Computed values

Q: What does r²SCAN+rVV10 shifted to the HSE06 gap give for Tl$_2$InPaCl$_8$ in P2/m?
A: The refractive index n for 589 nm light polarised at 23° to the c axis is 1.95, the refractive index at 589 nm for light polarized at 40° to a is 2.05 and the n (E ∥ b, λ = 589 nm) is 2.16.

In experiments on NaC2N3 (P21/c), the refractive index is 1.41 (single crystal, at 589 nm, least principal value) and the refractive index is 1.489 (single crystal, at 589 nm, middle principal value).
Q: What does r²SCAN shifted to the HSE06 gap give for NaC$_2$N$_3$ in P2$_1$/c?
A: The RI (589 nm, ⊥ bc plane) is 1.63, the index of refraction for c-polarized light (589 nm) is 1.86 and the n (E ∥ b, λ = 589 nm) is 2.08.

Task: estimate the r²SCAN+rVV10 shifted to the HSE06 gap result for AlAsS$_3$ in C2/m.
Answer: refractive index n for 589 nm light polarised at 4° to the c axis 2.63, n (E ∥ b, λ = 589 nm) 2.85 and refractive index at 589 nm for light polarized almost perpendicular to the bc plane 2.91

Q: What does r²SCAN+rVV10 shifted to the HSE06 gap give for Rb$_5$CuAs$_2$ in P6$_3$/mmc?
A: The refractive index for 589 nm light polarised normal to the c axis is 2.74 and the index of refraction for c-polarized light (589 nm) is 4.02.

Task: estimate the r²SCAN+rVV10 shifted to the HSE06 gap result for MgI$_2$·2H$_2$O in C2/m.
Answer: n (E ∥ b, λ = 589 nm) 1.81, refractive index n for 589 nm light polarised at 38° to the c axis 1.82 and refractive index at 589 nm for light polarized at 48° to a 1.91

Q: What does r²SCAN shifted to the HSE06 gap give for Ca$_{13}$Y$_6$F$_{43}$ in R3?
A: The refractive index for 589 nm light polarised normal to the c axis is 1.71 and the index of refraction for c-polarized light (589 nm) is 1.63.

Q: What does r²SCAN+U shifted to the HSE06 gap give for NaCa$_2$CeO$_4$ in I4/mmm?
A: The refractive index for 589 nm light polarised normal to the c axis is 1.89 and the index of refraction for c-polarized light (589 nm) is 1.92.

Task: estimate the r²SCAN+U+rVV10 shifted to the HSE06 gap result for CoSbO$_2$I in P2$_1$/m.
Answer: n (E ∥ b, λ = 589 nm) 2.30, refractive index at 589 nm nearly normal to the ab plane 2.46 and refractive index at 589 nm for light polarized at 4° to a 2.51

Task: estimate the r²SCAN shifted to the HSE06 gap result for KMoO2(AsO4) in Pnma.
Answer: index of refraction for a-polarized light (589 nm) 2.05, n (E ∥ b, λ = 589 nm) 1.92 and index of refraction for c-polarized light (589 nm) 1.94

Q: What does r²SCAN shifted to the HSE06 gap give for CsNa$_2$LiH$_4$ in Cmcm?
A: The index of refraction for a-polarized light (589 nm) is 1.76, the n (E ∥ b, λ = 589 nm) is 1.77 and the index of refraction for c-polarized light (589 nm) is 1.74.

Q: What does r²SCAN shifted to the HSE06 gap give for La2ZnS4 in P21/m?
A: The n (E ∥ b, λ = 589 nm) is 2.64, the RI (589 nm, ⊥ bc plane) is 2.73 and the index of refraction for c-polarized light (589 nm) is 2.79.

Q: What does r²SCAN shifted to the HSE06 gap give for Ca$_2$UO$_5$ in P2$_1$/c?
A: The refractive index at 589 nm for light polarized at 9° to a is 1.91, the n (E ∥ b, λ = 589 nm) is 2.01 and the refractive index at 589 nm nearly normal to the ab plane is 2.02.